We ran r2SCAN+rVV10 with HSE06 band edges on La on Ba's site in Ba2TiS4 [Pnma] (site 4c at 0.02 0.25 0.17, in the growth that favours it most) (remark: further charges may be stable) and found that its formation energy at the VBM for charge state +1 is -1.53 eV and its formation energy at the VBM for charge state 0 is 0.95 eV.
We ran r2SCAN+rVV10 with HSE06 band edges on a vacancy on the Cu sublattice in CuCsS₄ [P2₁2₁2₁] (in the growth that favours it most) (remark: From another starting structure this defect rearranged the whole cell, so a lower form exists, its energies are upper limits, and its levels may be wrong) and found that its formation energy at the VBM for charge state +1 is 0.09 eV, its formation energy at the VBM for charge state 0 is 0.59 eV and its formation energy at the VBM for charge state -1 is 1.51 eV.
We ran r2SCAN with HSE06 band edges on a vacancy on the Al sublattice in Al₄GaP₅ [Imm2] (site 4d at 0 0.4 0, in the growth that favours it most) (remark: further charges may be stable) and found that its formation energy at the VBM for charge state -3 is 8.08 eV.
We ran r2SCAN with HSE06 band edges on S substituting for O in baddeleyite-type HfO₂ (site 4e at 0.43 0.17 0.66, in the growth that favours it most) (remark: further charges may be stable) and found that its formation energy at the VBM for charge state -2 is 13.16 eV.
We ran r2SCAN with HSE06 band edges on a vacancy on the Hf sublattice in SnHf₃O₈ [P2] (site 1a at 0 0 0, in the growth that favours it most) and found that its formation energy at the VBM for charge state +3 is 4.29 eV, its formation energy at the VBM for charge state +1 is 6.50 eV, its formation energy at the VBM for charge state 0 is 8.34 eV, its formation energy at the VBM for charge state -1 is 10.14 eV and its formation energy at the VBM for charge state -2 is 12.24 eV.
When Cr substituting for Mo in AgMoO₆P [P2₁/c] (site 4e at 0.14 0.1 0.89, in the growth that favours it most) is calculated with r2SCAN with HSE06 band edges (remark: further charges may be stable), the formation energy at the VBM for charge state 0 is 1.92 eV, the formation energy at the VBM for charge state -1 is 3.59 eV and the formation energy at the VBM for charge state -2 is 6.67 eV.
We ran r2SCAN with HSE06 band edges on Ba substituting for K in K₂PbO₆H₆ [R3̄] (in equilibrium with the phases into which the crystal would decompose) and found that its formation energy at the VBM for charge state +1 is -2.49 eV and its formation energy at the VBM for charge state -1 is 3.90 eV.
When Li substituting for Cd in CdAg₂O₄ [I4₁/a] (in equilibrium with the phases into which the crystal would decompose) is calculated with r2SCAN with HSE06 band edges, the formation energy at the VBM for charge state +1 is 1.71 eV and the formation energy at the VBM for charge state -1 is 3.02 eV.
When Rh vacancy in RhSbSe [P213] (in the growth that favours it most) is calculated with r2SCAN with HSE06 band edges, the formation energy at the VBM for charge state 0 is 2.21 eV, the formation energy at the VBM for charge state -1 is 2.81 eV, the formation energy at the VBM for charge state -2 is 3.73 eV and the formation energy at the VBM for charge state -3 is 4.69 eV.
When a vacancy on the Pd sublattice in PdP₂O₆ [C2/c] (in the growth that favours it most) is calculated with r2SCAN with HSE06 band edges (remark: The perfect crystal gains by a distortion that a defect or a carrier set off in another calculation, so it is probably unstable at 0 K, and these numbers are for the undistorted form), the formation energy at the VBM for charge state 0 is 4.37 eV, the formation energy at the VBM for charge state -1 is 4.70 eV and the formation energy at the VBM for charge state -2 is 6.60 eV.
We ran r2SCAN with HSE06 band edges on a vacancy on the O sublattice in Ga₂BaSi₂O₈ [C2/c] (site 8f at 0.25 0.12 0.0, in the growth that favours it most) (remark: further charges may be stable) and found that its formation energy at the VBM for charge state +1 is -0.38 eV and its formation energy at the VBM for charge state 0 is 1.45 eV.
When a vacancy on the P sublattice in BaSi₂P₂ [P4₂mc] (in the growth that favours it most) is calculated with r2SCAN with HSE06 band edges, the formation energy at the VBM for charge state +3 is 1.82 eV, the formation energy at the VBM for charge state +2 is 1.57 eV, the formation energy at the VBM for charge state +1 is 1.31 eV, the formation energy at the VBM for charge state 0 is 1.88 eV and the formation energy at the VBM for charge state -1 is 2.74 eV.
When Ga substituting for In in zinc-blende InP [F4̄3m] (in the growth that favours it most) is calculated with r2SCAN+rVV10 with HSE06 band edges, the formation energy at the VBM for charge state 0 is 0.18 eV.
When P substituting for Si in Hf₃SiO₈ [I4̄2m] (in the growth that favours it most) is calculated with r2SCAN with HSE06 band edges (remark: further charges may be stable), the formation energy at the VBM for charge state +1 is -3.49 eV.
When Si substituting for B in fluoborite (Mg₃BO₃F₃) (in the growth that favours it most) is calculated with r2SCAN with HSE06 band edges, the formation energy at the VBM for charge state +1 is -2.12 eV, the formation energy at the VBM for charge state 0 is 1.95 eV and the formation energy at the VBM for charge state -1 is 6.63 eV.
We ran r2SCAN with HSE06 band edges on a Se antisite on the F site in CuSrSeF [P4/nmm] (in the growth that favours it most) and found that its formation energy at the VBM for charge state 0 is 3.74 eV and its formation energy at the VBM for charge state -1 is 3.85 eV.
When a Hg antisite on the Mg site in HgMg₃Se₄ [Pmn2₁] (site 2a at 0 0.17 0, in the growth that favours it most) is calculated with r2SCAN+rVV10 with HSE06 band edges, the formation energy at the VBM for charge state +2 is 0.52 eV, the formation energy at the VBM for charge state +1 is -0.04 eV and the formation energy at the VBM for charge state 0 is 0.11 eV.
We ran r2SCAN+rVV10 with HSE06 band edges on interstitial H in NaPrTe2 [Fd-3m] (in the growth that favours it most) and found that its formation energy at the VBM for charge state +1 is 1.04 eV and its formation energy at the VBM for charge state -1 is 2.56 eV.
We ran r2SCAN with HSE06 band edges on Al substituting for Si in Mg₂Si₂As₃P [C2] (in the growth that favours it most) and found that its formation energy at the VBM for charge state +1 is 1.70 eV, its formation energy at the VBM for charge state 0 is 1.36 eV and its formation energy at the VBM for charge state -1 is 1.40 eV.
We ran r2SCAN+rVV10 with HSE06 band edges on Sb on Se's site in BiSiSe3 [R-3] (in the growth that favours it most) (remark: further charges may be stable) and found that its formation energy at the VBM for charge state +1 is 0.92 eV and its formation energy at the VBM for charge state -1 is 1.01 eV.
We ran r2SCAN with HSE06 band edges on Cl on O's site in Zr3O3N2 [Cmcm] (site 8f at 0 0.04 0.12, in the growth that favours it most) and found that its formation energy at the VBM for charge state +1 is -1.11 eV, its formation energy at the VBM for charge state 0 is 2.32 eV and its formation energy at the VBM for charge state -1 is 6.00 eV.
We ran r2SCAN with HSE06 band edges on Sm substituting for Sr in AlSrF₅ [P2₁/c] (site 4e at 0.18 0.22 0.36, in the growth that favours it most) and found that its formation energy at the VBM for charge state +1 is -6.21 eV, its formation energy at the VBM for charge state 0 is 2.42 eV and its formation energy at the VBM for charge state -1 is 12.46 eV.
We ran r2SCAN with HSE06 band edges on the Zn self-interstitial in calcite-type ZnCO₃ (in the growth that favours it most) (remark: further charges may be stable) and found that its formation energy at the VBM for charge state +2 is -1.78 eV and its formation energy at the VBM for charge state 0 is 5.20 eV.
When a vacancy on the O sublattice in Cd₂P₆O₁₇ [P2₁/c] (site 2a at 0 0 0, in the growth that favours it most) is calculated with r2SCAN with HSE06 band edges (remark: further charges may be stable; By its imaginary polar vibration the perfect crystal would distort at 0 K, and these numbers are for the undistorted form), the formation energy at the VBM for charge state +2 is -4.59 eV and the formation energy at the VBM for charge state 0 is 0.91 eV.
We ran r2SCAN with HSE06 band edges on Mn substituting for Mo in MoDyO₄Cl [C2/m] (in the growth that favours it most) (remark: further charges may be stable) and found that its formation energy at the VBM for charge state +1 is 2.38 eV, its formation energy at the VBM for charge state 0 is 3.15 eV, its formation energy at the VBM for charge state -1 is 4.75 eV, its formation energy at the VBM for charge state -2 is 8.16 eV and its formation energy at the VBM for charge state -3 is 12.17 eV.
When Ge vacancy in Ag2ZnGeSe4 [I-4] (in the growth that favours it most) is calculated with r2SCAN with HSE06 band edges (remark: further charges may be stable), the formation energy at the VBM for charge state -4 is 7.40 eV.
When interstitial Al in InAlSb2 [I-42d] (in the growth that favours it most) is calculated with r2SCAN+rVV10 with HSE06 band edges, the formation energy at the VBM for charge state +3 is 1.90 eV, the formation energy at the VBM for charge state +2 is 1.65 eV and the formation energy at the VBM for charge state 0 is 2.80 eV.
When a Te antisite on the Se site in Ga₃Cu₃Te₄Se₂ [C2] (site 2b at 0 0.75 0.5, in the growth that favours it most) is calculated with r2SCAN+rVV10 with HSE06 band edges, the formation energy at the VBM for charge state 0 is -0.09 eV.
We ran r2SCAN with HSE06 band edges on F substituting for O in α-MgSO₄ (site 8f at 0 0.25 0.06, in the growth that favours it most) and found that its formation energy at the VBM for charge state +1 is -1.33 eV, its formation energy at the VBM for charge state 0 is 2.06 eV and its formation energy at the VBM for charge state -1 is 5.91 eV.
We ran r2SCAN+rVV10 with HSE06 band edges on S on Cd's site in Cd5SeS4 [R3m] (site 3a at 0 0 0.8, in the growth that favours it most) (remark: further charges may be stable) and found that its formation energy at the VBM for charge state +2 is 2.08 eV, its formation energy at the VBM for charge state +1 is 1.90 eV, its formation energy at the VBM for charge state 0 is 2.28 eV, its formation energy at the VBM for charge state -1 is 3.61 eV and its formation energy at the VBM for charge state -2 is 5.15 eV.
We ran r2SCAN with HSE06 band edges on Eu substituting for Ca in perovskite ZrCaS₃ (in the growth that favours it most) (remark: Its formation energy is below zero at every Fermi level, so either the crystal takes up this defect in bulk, or a competing phase that would limit it isn't listed) and found that its formation energy at the VBM for charge state +1 is -1.02 eV and its formation energy at the VBM for charge state 0 is -0.20 eV.
When Re substituting for Mo in MoS₂ [P6₃/mmc] (in the growth that favours it most) is calculated with r2SCAN+rVV10 with HSE06 band edges (remark: further charges may be stable; The perfect crystal gains by a distortion that a defect or a carrier set off in another calculation, so it is probably unstable at 0 K, and these numbers are for the undistorted form), the formation energy at the VBM for charge state +1 is -0.09 eV and the formation energy at the VBM for charge state -1 is 2.83 eV.